Computed values

r²SCAN+rVV10 predicts that YPTeS3 (P-1, triclinic) has an EFG tensor eigenvalue Vzz for Y of -2.11 ×10²¹ V/m², a (Vxx − Vyy)/Vzz at the Y site of 0.52, an EFG tensor eigenvalue Vzz for P of -2.88 ×10²¹ V/m², a (Vxx − Vyy)/Vzz at the P site of 0.18, an EFG tensor eigenvalue Vzz for Te of 79.0 ×10²¹ V/m² and a (Vxx − Vyy)/Vzz at the Te site of 0.11. r2SCAN gives SrAu2(SO4)4 (C2/c, monoclinic) an EFG tensor eigenvalue Vzz for Sr of 2.88 ×10²¹ V/m², a (Vxx − Vyy)/Vzz at the Sr site of 0.00, a Sr NQCC (absolute value) of 21.2 MHz and a highest NQR transition frequency for Sr of 3.53 MHz. r2SCAN predicts that CuGe3Se4 (Pmn21, orthorhombic) has an EFG tensor eigenvalue Vzz for Cu of -2.74 ×10²¹ V/m², a (Vxx − Vyy)/Vzz at the Cu site of 0.05, a Cu NQCC (absolute value) of 14.6 MHz and a highest NQR transition frequency for Cu of 7.30 MHz. r²SCAN+rVV10 gives YbMg2Bi2 (P-3m1, trigonal) an EFG tensor eigenvalue Vzz for Mg of -0.06 ×10²¹ V/m², a (Vxx − Vyy)/Vzz at the Mg site of 0.00, a Mg NQCC (absolute value) of 0.273 MHz, a highest NQR transition frequency for Mg of 0.082 MHz, an EFG tensor eigenvalue Vzz for Bi of 5.00 ×10²¹ V/m² and a (Vxx − Vyy)/Vzz at the Bi site of 0.00. r2SCAN gives CaCu3Al5 (Cmcm) an EFG tensor eigenvalue Vzz for Ca of -0.57 ×10²¹ V/m², a (Vxx − Vyy)/Vzz at the Ca site of 0.05, a Ca NQCC (absolute value) of 0.558 MHz and a highest NQR transition frequency for Ca of 0.120 MHz. r2SCAN gives Au7P10I (P-31m, trigonal) an EFG tensor eigenvalue Vzz for I of 13.7 ×10²¹ V/m², a (Vxx − Vyy)/Vzz at the I site of 0.00, an I NQCC (absolute value) of 228 MHz and a highest NQR transition frequency for I of 68.3 MHz. r²SCAN+rVV10 gives BiAuTe2 (R-3m, rhombohedral) an EFG tensor eigenvalue Vzz for Bi of 2.00 ×10²¹ V/m², a (Vxx − Vyy)/Vzz at the Bi site of 0.00, a Bi NQCC (absolute value) of 20.4 MHz, a highest NQR transition frequency for Bi of 3.40 MHz, an EFG tensor eigenvalue Vzz for Te of 10.9 ×10²¹ V/m² and a (Vxx − Vyy)/Vzz at the Te site of 0.00. r²SCAN+rVV10 gives Cs2NaRhBr6 (P-3m1, trigonal) an EFG tensor eigenvalue Vzz for Cs of 4.76 ×10²¹ V/m², a (Vxx − Vyy)/Vzz at the Cs site of 0.00, a Cs NQCC (absolute value) of 0.395 MHz, a highest NQR transition frequency for Cs of 0.085 MHz, an EFG tensor eigenvalue Vzz for Na of -0.31 ×10²¹ V/m² and a (Vxx − Vyy)/Vzz at the Na site of 0.00. r2SCAN gives YScTa2Ge2 (P4mm, tetragonal) an EFG tensor eigenvalue Vzz for Ta of 8.17 ×10²¹ V/m², a (Vxx − Vyy)/Vzz at the Ta site of 0.13, a Ta NQCC (absolute value) of 626 MHz and a highest NQR transition frequency for Ta of 134 MHz. r2SCAN predicts that RhPt2Zn3 (P4/mmm, tetragonal) has an EFG tensor eigenvalue Vzz for Rh of 1.54 ×10²¹ V/m² and a (Vxx − Vyy)/Vzz at the Rh site of 0.00. r²SCAN+rVV10 predicts that Y4SbTe3 (Cmmm, orthorhombic) has an EFG tensor eigenvalue Vzz for Sb of -0.97 ×10²¹ V/m², a (Vxx − Vyy)/Vzz at the Sb site of 0.25, a Sb NQCC (absolute value) of 12.7 MHz and a highest NQR transition frequency for Sb of 3.77 MHz. r2SCAN predicts that Ca2YNbO6 (C2/m, monoclinic) has an EFG tensor eigenvalue Vzz for Nb of -2.26 ×10²¹ V/m², a (Vxx − Vyy)/Vzz at the Nb site of 0.02, a Nb NQCC (absolute value) of 17.5 MHz and a highest NQR transition frequency for Nb of 2.91 MHz. r2SCAN gives MgCo4Ga5 (P4/mmm, tetragonal) an EFG tensor eigenvalue Vzz for Mg of 0.30 ×10²¹ V/m², a (Vxx − Vyy)/Vzz at the Mg site of 0.00, a Mg NQCC (absolute value) of 1.46 MHz and a highest NQR transition frequency for Mg of 0.437 MHz. r2SCAN gives Mg3VIr4 (P4/mmm, tetragonal) an EFG tensor eigenvalue Vzz for V of 1.11 ×10²¹ V/m², a (Vxx − Vyy)/Vzz at the V site of 0.00, a V NQCC (absolute value) of 1.39 MHz and a highest NQR transition frequency for V of 0.298 MHz. r2SCAN predicts that Ti2Ga3Al (Cmmm, orthorhombic) has an EFG tensor eigenvalue Vzz for Ti of 1.64 ×10²¹ V/m², a (Vxx − Vyy)/Vzz at the Ti site of 0.66, a Ti NQCC (absolute value) of 9.79 MHz, a highest NQR transition frequency for Ti of 2.00 MHz, an EFG tensor eigenvalue Vzz for Al of 3.18 ×10²¹ V/m² and a (Vxx − Vyy)/Vzz at the Al site of 0.30. r2SCAN predicts that GaRh2O6 (P42/mnm, tetragonal) has an EFG tensor eigenvalue Vzz for Ga of 3.24 ×10²¹ V/m², a (Vxx − Vyy)/Vzz at the Ga site of 0.15, a Ga NQCC (absolute value) of 13.4 MHz, a highest NQR transition frequency for Ga of 6.72 MHz, an EFG tensor eigenvalue Vzz for Rh of -9.03 ×10²¹ V/m² and a (Vxx − Vyy)/Vzz at the Rh site of 0.90. r2SCAN gives MnRhP2 (Pmc21, orthorhombic) an EFG tensor eigenvalue Vzz for Mn of -2.96 ×10²¹ V/m², a (Vxx − Vyy)/Vzz at the Mn site of 0.79, a Mn NQCC (absolute value) of 23.6 MHz, a highest NQR transition frequency for Mn of 6.46 MHz, an EFG tensor eigenvalue Vzz for Rh of -0.77 ×10²¹ V/m² and a (Vxx − Vyy)/Vzz at the Rh site of 0.83. r2SCAN predicts that Ti3Cu4Al2 (P-3m1, trigonal) has an EFG tensor eigenvalue Vzz for Al of -0.84 ×10²¹ V/m², a (Vxx − Vyy)/Vzz at the Al site of 0.00, an Al NQCC (absolute value) of 2.97 MHz and a highest NQR transition frequency for Al of 0.890 MHz. r2SCAN gives AgGa(SeO4)2 (P-3, trigonal) an EFG tensor eigenvalue Vzz for Se of -7.92 ×10²¹ V/m² and a (Vxx − Vyy)/Vzz at the Se site of 0.00. r2SCAN predicts that Ba4HfRu3O12 (R-3m, rhombohedral) has an EFG tensor eigenvalue Vzz for Hf of 3.21 ×10²¹ V/m², a (Vxx − Vyy)/Vzz at the Hf site of 0.00, a Hf NQCC (absolute value) of 262 MHz and a highest NQR transition frequency for Hf of 56.0 MHz. r2SCAN predicts that Ba2RhGa7 (P-4m2, tetragonal) has an EFG tensor eigenvalue Vzz for Ba of -1.17 ×10²¹ V/m², a (Vxx − Vyy)/Vzz at the Ba site of 0.27, a Ba NQCC (absolute value) of 6.69 MHz, a highest NQR transition frequency for Ba of 3.39 MHz, an EFG tensor eigenvalue Vzz for Rh of 6.07 ×10²¹ V/m² and a (Vxx − Vyy)/Vzz at the Rh site of 0.00. r2SCAN gives Hf2Zr3In3 (Immm, orthorhombic) an EFG tensor eigenvalue Vzz for Hf of 5.59 ×10²¹ V/m², a (Vxx − Vyy)/Vzz at the Hf site of 0.62, a Hf NQCC (absolute value) of 456 MHz and a highest NQR transition frequency for Hf of 93.7 MHz. r2SCAN gives Ca2Pd4InSi3 (P-4m2) an EFG tensor eigenvalue Vzz for Ca of 1.20 ×10²¹ V/m², a (Vxx − Vyy)/Vzz at the Ca site of 0.30, a Ca NQCC (absolute value) of 1.19 MHz, a highest NQR transition frequency for Ca of 0.252 MHz, an EFG tensor eigenvalue Vzz for In of -6.99 ×10²¹ V/m² and a (Vxx − Vyy)/Vzz at the In site of 0.00. r²SCAN+rVV10 gives AcMg3P3 (R-3, rhombohedral) an EFG tensor eigenvalue Vzz for Ac of -9.95 ×10²¹ V/m², a (Vxx − Vyy)/Vzz at the Ac site of 0.00, an EFG tensor eigenvalue Vzz for Mg of -0.71 ×10²¹ V/m², a (Vxx − Vyy)/Vzz at the Mg site of 0.41, a Mg NQCC (absolute value) of 3.41 MHz and a highest NQR transition frequency for Mg of 0.992 MHz.